{"compound": "non-crystalline S-Se-Ga (33 at.% Se and 18 at.% Ga, balance S)", "method": "r2SCAN+rVV10", "remark": "a learned potential made the glass", "specific heat capacity in the harmonic approximation at 100 K [J g⁻¹ K⁻¹]": 0.270, "specific heat capacity in the harmonic approximation at 150 K [J g⁻¹ K⁻¹]": 0.339, "specific heat capacity in the harmonic approximation at 200 K [J g⁻¹ K⁻¹]": 0.379, "specific heat capacity in the harmonic approximation at 250 K [J g⁻¹ K⁻¹]": 0.403, "specific heat capacity in the harmonic approximation at 300 K [J g⁻¹ K⁻¹]": 0.418, "specific heat capacity in the harmonic approximation at 400 K [J g⁻¹ K⁻¹]": 0.435}
{"compound": "non-crystalline hafnium lanthanum strontium oxide (Hf0.58La0.34Sr0.08O1.75)", "method": "r2SCAN+rVV10", "remark": "a learned potential made the glass", "specific heat capacity in the harmonic approximation at 500 K [J g⁻¹ K⁻¹]": 0.337, "specific heat capacity in the harmonic approximation at 600 K [J g⁻¹ K⁻¹]": 0.346}
{"compound": "non-crystalline Se-Ge-In (15 at.% Ge and 13 at.% In, balance Se)", "method": "r2SCAN+rVV10", "remark": "a learned potential made the glass", "specific heat capacity in the harmonic approximation at 100 K [J g⁻¹ K⁻¹]": 0.212, "specific heat capacity in the harmonic approximation at 150 K [J g⁻¹ K⁻¹]": 0.251, "specific heat capacity in the harmonic approximation at 200 K [J g⁻¹ K⁻¹]": 0.271, "specific heat capacity in the harmonic approximation at 250 K [J g⁻¹ K⁻¹]": 0.281, "specific heat capacity in the harmonic approximation at 300 K [J g⁻¹ K⁻¹]": 0.287, "specific heat capacity in the harmonic approximation at 400 K [J g⁻¹ K⁻¹]": 0.293}
{"compound": "amorphous Hf60Lu40 oxynitride with 50% N", "method": "r2SCAN+rVV10", "remark": "a learned potential made the glass", "specific heat capacity in the harmonic approximation at 100 K [J g⁻¹ K⁻¹]": 0.112, "specific heat capacity in the harmonic approximation at 150 K [J g⁻¹ K⁻¹]": 0.157, "specific heat capacity in the harmonic approximation at 200 K [J g⁻¹ K⁻¹]": 0.192, "specific heat capacity in the harmonic approximation at 250 K [J g⁻¹ K⁻¹]": 0.219, "specific heat capacity in the harmonic approximation at 300 K [J g⁻¹ K⁻¹]": 0.238, "specific heat capacity in the harmonic approximation at 400 K [J g⁻¹ K⁻¹]": 0.262}
{"compound": "non-crystalline SiC1.381 (ρ = 2.582 g/cm³)", "method": "r2SCAN+rVV10", "remark": "a learned potential made the glass", "specific heat capacity in the harmonic approximation at 100 K [J g⁻¹ K⁻¹]": 0.168, "specific heat capacity in the harmonic approximation at 150 K [J g⁻¹ K⁻¹]": 0.344, "specific heat capacity in the harmonic approximation at 200 K [J g⁻¹ K⁻¹]": 0.512, "specific heat capacity in the harmonic approximation at 250 K [J g⁻¹ K⁻¹]": 0.657, "specific heat capacity in the harmonic approximation at 300 K [J g⁻¹ K⁻¹]": 0.775, "specific heat capacity in the harmonic approximation at 400 K [J g⁻¹ K⁻¹]": 0.945}
{"compound": "non-crystalline silicon boron aluminum oxide (Si0.65B0.26Al0.09O1.825)", "method": "r2SCAN+rVV10", "remark": "a learned potential made the glass", "specific heat capacity in the harmonic approximation at 100 K [J g⁻¹ K⁻¹]": 0.279, "specific heat capacity in the harmonic approximation at 150 K [J g⁻¹ K⁻¹]": 0.431, "specific heat capacity in the harmonic approximation at 200 K [J g⁻¹ K⁻¹]": 0.562, "specific heat capacity in the harmonic approximation at 250 K [J g⁻¹ K⁻¹]": 0.673, "specific heat capacity in the harmonic approximation at 300 K [J g⁻¹ K⁻¹]": 0.769, "specific heat capacity in the harmonic approximation at 400 K [J g⁻¹ K⁻¹]": 0.918}
{"compound": "non-crystalline ZTO (Sn:Zn = 53:47)", "method": "r2SCAN+rVV10", "remark": "a learned potential made the glass", "specific heat capacity in the harmonic approximation at 100 K [J g⁻¹ K⁻¹]": 0.185, "specific heat capacity in the harmonic approximation at 150 K [J g⁻¹ K⁻¹]": 0.268, "specific heat capacity in the harmonic approximation at 200 K [J g⁻¹ K⁻¹]": 0.332, "specific heat capacity in the harmonic approximation at 250 K [J g⁻¹ K⁻¹]": 0.379, "specific heat capacity in the harmonic approximation at 300 K [J g⁻¹ K⁻¹]": 0.414, "specific heat capacity in the harmonic approximation at 400 K [J g⁻¹ K⁻¹]": 0.457}
{"compound": "non-crystalline silicon zinc aluminum oxide (Si0.66Zn0.18Al0.16O1.74)", "method": "r2SCAN+rVV10", "remark": "a learned potential made the glass", "specific heat capacity in the harmonic approximation at 100 K [J g⁻¹ K⁻¹]": 0.257, "specific heat capacity in the harmonic approximation at 150 K [J g⁻¹ K⁻¹]": 0.395, "specific heat capacity in the harmonic approximation at 200 K [J g⁻¹ K⁻¹]": 0.510, "specific heat capacity in the harmonic approximation at 250 K [J g⁻¹ K⁻¹]": 0.606, "specific heat capacity in the harmonic approximation at 300 K [J g⁻¹ K⁻¹]": 0.684, "specific heat capacity in the harmonic approximation at 400 K [J g⁻¹ K⁻¹]": 0.802}
{"compound": "non-crystalline ITZO (Sn:Zn:In = 40:36:24)", "method": "r2SCAN+rVV10", "remark": "a learned potential made the glass", "specific heat capacity in the harmonic approximation at 500 K [J g⁻¹ K⁻¹]": 0.463, "specific heat capacity in the harmonic approximation at 600 K [J g⁻¹ K⁻¹]": 0.476}
{"compound": "a-Co-B-Si-Fe (16 at.% B, 12 at.% Si and 5 at.% Fe, balance Co)", "method": "r2SCAN", "remark": "a learned potential made the glass", "specific heat capacity in the harmonic approximation at 500 K [J g⁻¹ K⁻¹]": 0.497, "specific heat capacity in the harmonic approximation at 600 K [J g⁻¹ K⁻¹]": 0.506}
{"compound": "a-Fe-B-Si (16 at.% B and 10 at.% Si, balance Fe)", "method": "r2SCAN", "remark": "a learned potential made the glass", "specific heat capacity in the harmonic approximation at 100 K [J g⁻¹ K⁻¹]": 0.234, "specific heat capacity in the harmonic approximation at 150 K [J g⁻¹ K⁻¹]": 0.339, "specific heat capacity in the harmonic approximation at 200 K [J g⁻¹ K⁻¹]": 0.402, "specific heat capacity in the harmonic approximation at 250 K [J g⁻¹ K⁻¹]": 0.442, "specific heat capacity in the harmonic approximation at 300 K [J g⁻¹ K⁻¹]": 0.468, "specific heat capacity in the harmonic approximation at 400 K [J g⁻¹ K⁻¹]": 0.498}
{"compound": "non-crystalline Se-Ge-S (38 at.% Ge and 8 at.% S, balance Se)", "method": "r2SCAN+rVV10", "remark": "a learned potential made the glass", "specific heat capacity in the harmonic approximation at 500 K [J g⁻¹ K⁻¹]": 0.335, "specific heat capacity in the harmonic approximation at 600 K [J g⁻¹ K⁻¹]": 0.337}
{"compound": "a-Co-Zr-Si (13 at.% Zr and 8 at.% Si, balance Co)", "method": "r2SCAN", "remark": "a learned potential made the glass", "specific heat capacity in the harmonic approximation at 100 K [J g⁻¹ K⁻¹]": 0.231, "specific heat capacity in the harmonic approximation at 150 K [J g⁻¹ K⁻¹]": 0.307, "specific heat capacity in the harmonic approximation at 200 K [J g⁻¹ K⁻¹]": 0.345, "specific heat capacity in the harmonic approximation at 250 K [J g⁻¹ K⁻¹]": 0.367, "specific heat capacity in the harmonic approximation at 300 K [J g⁻¹ K⁻¹]": 0.379, "specific heat capacity in the harmonic approximation at 400 K [J g⁻¹ K⁻¹]": 0.392}
{"compound": "amorphous Si91Zr9 oxynitride with 39% N", "method": "r2SCAN+rVV10", "remark": "a learned potential made the glass", "specific heat capacity in the harmonic approximation at 100 K [J g⁻¹ K⁻¹]": 0.205, "specific heat capacity in the harmonic approximation at 150 K [J g⁻¹ K⁻¹]": 0.344, "specific heat capacity in the harmonic approximation at 200 K [J g⁻¹ K⁻¹]": 0.466, "specific heat capacity in the harmonic approximation at 250 K [J g⁻¹ K⁻¹]": 0.571, "specific heat capacity in the harmonic approximation at 300 K [J g⁻¹ K⁻¹]": 0.659, "specific heat capacity in the harmonic approximation at 400 K [J g⁻¹ K⁻¹]": 0.792}
{"compound": "a-Co-B-Ta-Zr (8 at.% B, 4 at.% Ta and 4 at.% Zr, balance Co)", "method": "r2SCAN", "remark": "a learned potential made the glass", "specific heat capacity in the harmonic approximation at 100 K [J g⁻¹ K⁻¹]": 0.213, "specific heat capacity in the harmonic approximation at 150 K [J g⁻¹ K⁻¹]": 0.288, "specific heat capacity in the harmonic approximation at 200 K [J g⁻¹ K⁻¹]": 0.329, "specific heat capacity in the harmonic approximation at 250 K [J g⁻¹ K⁻¹]": 0.352, "specific heat capacity in the harmonic approximation at 300 K [J g⁻¹ K⁻¹]": 0.367, "specific heat capacity in the harmonic approximation at 400 K [J g⁻¹ K⁻¹]": 0.383}
{"compound": "non-crystalline Te-Sb-Ge-Si (28 at.% Sb, 22 at.% Ge and 20 at.% Si, balance Te)", "method": "r2SCAN+rVV10", "remark": "a learned potential made the glass", "specific heat capacity in the harmonic approximation at 100 K [J g⁻¹ K⁻¹]": 0.183, "specific heat capacity in the harmonic approximation at 150 K [J g⁻¹ K⁻¹]": 0.215, "specific heat capacity in the harmonic approximation at 200 K [J g⁻¹ K⁻¹]": 0.233, "specific heat capacity in the harmonic approximation at 250 K [J g⁻¹ K⁻¹]": 0.243, "specific heat capacity in the harmonic approximation at 300 K [J g⁻¹ K⁻¹]": 0.249, "specific heat capacity in the harmonic approximation at 400 K [J g⁻¹ K⁻¹]": 0.256}
{"compound": "a-Co-Nb-Zr (10 at.% Nb and 5 at.% Zr, balance Co)", "method": "r2SCAN", "remark": "a learned potential made the glass; some cells are partly ordered", "specific heat capacity in the harmonic approximation at 500 K [J g⁻¹ K⁻¹]": 0.379, "specific heat capacity in the harmonic approximation at 600 K [J g⁻¹ K⁻¹]": 0.382}
{"compound": "non-crystalline Ta3SiN", "method": "r2SCAN", "remark": "a learned potential made the glass; some cells are partly ordered", "specific heat capacity in the harmonic approximation at 500 K [J g⁻¹ K⁻¹]": 0.201, "specific heat capacity in the harmonic approximation at 600 K [J g⁻¹ K⁻¹]": 0.204}
{"compound": "non-crystalline HfSiZrON (27.5 at.% Hf, 5.4 at.% Si, 2.9 at.% Zr, 50.2 at.% O and 14.1 at.% N)", "method": "r2SCAN+rVV10", "remark": "a learned potential made the glass", "specific heat capacity in the harmonic approximation at 100 K [J g⁻¹ K⁻¹]": 0.122, "specific heat capacity in the harmonic approximation at 150 K [J g⁻¹ K⁻¹]": 0.179, "specific heat capacity in the harmonic approximation at 200 K [J g⁻¹ K⁻¹]": 0.225, "specific heat capacity in the harmonic approximation at 250 K [J g⁻¹ K⁻¹]": 0.261, "specific heat capacity in the harmonic approximation at 300 K [J g⁻¹ K⁻¹]": 0.288, "specific heat capacity in the harmonic approximation at 400 K [J g⁻¹ K⁻¹]": 0.324}
{"compound": "amorphous Si95Li5 oxide", "method": "r2SCAN+rVV10", "remark": "a learned potential made the glass", "specific heat capacity in the harmonic approximation at 500 K [J g⁻¹ K⁻¹]": 0.985, "specific heat capacity in the harmonic approximation at 600 K [J g⁻¹ K⁻¹]": 1.05}
{"compound": "non-crystalline aluminum tantalum titanium silicon oxide (Al0.52Ta0.18Ti0.17Si0.13O1.83)", "method": "r2SCAN+rVV10", "remark": "a learned potential made the glass", "specific heat capacity in the harmonic approximation at 500 K [J g⁻¹ K⁻¹]": 0.678, "specific heat capacity in the harmonic approximation at 600 K [J g⁻¹ K⁻¹]": 0.712}
{"compound": "non-crystalline LaAlHfYON (27 at.% La, 8.1 at.% Al, 3.9 at.% Hf, 3.9 at.% Y, 38.8 at.% O and 18.3 at.% N)", "method": "r2SCAN+rVV10", "remark": "a learned potential made the glass", "specific heat capacity in the harmonic approximation at 100 K [J g⁻¹ K⁻¹]": 0.167, "specific heat capacity in the harmonic approximation at 150 K [J g⁻¹ K⁻¹]": 0.235, "specific heat capacity in the harmonic approximation at 200 K [J g⁻¹ K⁻¹]": 0.283, "specific heat capacity in the harmonic approximation at 250 K [J g⁻¹ K⁻¹]": 0.318, "specific heat capacity in the harmonic approximation at 300 K [J g⁻¹ K⁻¹]": 0.342, "specific heat capacity in the harmonic approximation at 400 K [J g⁻¹ K⁻¹]": 0.372}
{"compound": "non-crystalline Si0.256C0.744:H (14 at.% H, ρ = 2.324 g/cm³)", "method": "r2SCAN+rVV10", "remark": "a learned potential made the glass", "specific heat capacity in the harmonic approximation at 500 K [J g⁻¹ K⁻¹]": 1.18, "specific heat capacity in the harmonic approximation at 600 K [J g⁻¹ K⁻¹]": 1.29}
{"compound": "amorphous In35Mg29Sn23Hf13 oxide", "method": "r2SCAN+rVV10", "remark": "a learned potential made the glass", "specific heat capacity in the harmonic approximation at 100 K [J g⁻¹ K⁻¹]": 0.162, "specific heat capacity in the harmonic approximation at 150 K [J g⁻¹ K⁻¹]": 0.246, "specific heat capacity in the harmonic approximation at 200 K [J g⁻¹ K⁻¹]": 0.313, "specific heat capacity in the harmonic approximation at 250 K [J g⁻¹ K⁻¹]": 0.362, "specific heat capacity in the harmonic approximation at 300 K [J g⁻¹ K⁻¹]": 0.397, "specific heat capacity in the harmonic approximation at 400 K [J g⁻¹ K⁻¹]": 0.441}
{"compound": "non-crystalline aluminum phosphorus sodium oxide (Al0.62P0.25Na0.13O1.62)", "method": "r2SCAN+rVV10", "remark": "a learned potential made the glass", "specific heat capacity in the harmonic approximation at 500 K [J g⁻¹ K⁻¹]": 0.996, "specific heat capacity in the harmonic approximation at 600 K [J g⁻¹ K⁻¹]": 1.05}
{"compound": "non-crystalline ITO (In:Sn = 67:33)", "method": "r2SCAN+rVV10", "remark": "a learned potential made the glass", "specific heat capacity in the harmonic approximation at 500 K [J g⁻¹ K⁻¹]": 0.421, "specific heat capacity in the harmonic approximation at 600 K [J g⁻¹ K⁻¹]": 0.434}
{"compound": "non-crystalline Se-Ge-Te-Sb (30 at.% Ge, 18 at.% Te and 15 at.% Sb, balance Se)", "method": "r2SCAN+rVV10", "remark": "a learned potential made the glass", "specific heat capacity in the harmonic approximation at 500 K [J g⁻¹ K⁻¹]": 0.267, "specific heat capacity in the harmonic approximation at 600 K [J g⁻¹ K⁻¹]": 0.268}
{"compound": "non-crystalline Se-Ge-Te (30 at.% Ge and 9 at.% Te, balance Se)", "method": "r2SCAN+rVV10", "remark": "a learned potential made the glass", "specific heat capacity in the harmonic approximation at 100 K [J g⁻¹ K⁻¹]": 0.208, "specific heat capacity in the harmonic approximation at 150 K [J g⁻¹ K⁻¹]": 0.250, "specific heat capacity in the harmonic approximation at 200 K [J g⁻¹ K⁻¹]": 0.271, "specific heat capacity in the harmonic approximation at 250 K [J g⁻¹ K⁻¹]": 0.282, "specific heat capacity in the harmonic approximation at 300 K [J g⁻¹ K⁻¹]": 0.289, "specific heat capacity in the harmonic approximation at 400 K [J g⁻¹ K⁻¹]": 0.296}
{"compound": "non-crystalline SiYAlON (28.9 at.% Si, 8.4 at.% Y, 2.8 at.% Al, 29.9 at.% O and 29.9 at.% N)", "method": "r2SCAN+rVV10", "remark": "a learned potential made the glass", "specific heat capacity in the harmonic approximation at 500 K [J g⁻¹ K⁻¹]": 0.790, "specific heat capacity in the harmonic approximation at 600 K [J g⁻¹ K⁻¹]": 0.839}
{"compound": "non-crystalline silicon potassium phosphorus sodium oxide (Si0.5K0.3P0.12Na0.08O1.49)", "method": "r2SCAN+rVV10", "remark": "a learned potential made the glass", "specific heat capacity in the harmonic approximation at 100 K [J g⁻¹ K⁻¹]": 0.345, "specific heat capacity in the harmonic approximation at 150 K [J g⁻¹ K⁻¹]": 0.480, "specific heat capacity in the harmonic approximation at 200 K [J g⁻¹ K⁻¹]": 0.586, "specific heat capacity in the harmonic approximation at 250 K [J g⁻¹ K⁻¹]": 0.672, "specific heat capacity in the harmonic approximation at 300 K [J g⁻¹ K⁻¹]": 0.743, "specific heat capacity in the harmonic approximation at 400 K [J g⁻¹ K⁻¹]": 0.850}
{"compound": "non-crystalline Te-Ge (33 at.% Ge, balance Te)", "method": "r2SCAN+rVV10", "remark": "a learned potential made the glass", "specific heat capacity in the harmonic approximation at 100 K [J g⁻¹ K⁻¹]": 0.181, "specific heat capacity in the harmonic approximation at 150 K [J g⁻¹ K⁻¹]": 0.203, "specific heat capacity in the harmonic approximation at 200 K [J g⁻¹ K⁻¹]": 0.213, "specific heat capacity in the harmonic approximation at 250 K [J g⁻¹ K⁻¹]": 0.218, "specific heat capacity in the harmonic approximation at 300 K [J g⁻¹ K⁻¹]": 0.221, "specific heat capacity in the harmonic approximation at 400 K [J g⁻¹ K⁻¹]": 0.224}
{"compound": "amorphous N40Si36W24", "method": "r2SCAN", "remark": "a learned potential made the glass; the alloy has partly unmixed", "specific heat capacity in the harmonic approximation at 100 K [J g⁻¹ K⁻¹]": 0.117, "specific heat capacity in the harmonic approximation at 150 K [J g⁻¹ K⁻¹]": 0.178, "specific heat capacity in the harmonic approximation at 200 K [J g⁻¹ K⁻¹]": 0.226, "specific heat capacity in the harmonic approximation at 250 K [J g⁻¹ K⁻¹]": 0.264, "specific heat capacity in the harmonic approximation at 300 K [J g⁻¹ K⁻¹]": 0.294, "specific heat capacity in the harmonic approximation at 400 K [J g⁻¹ K⁻¹]": 0.334}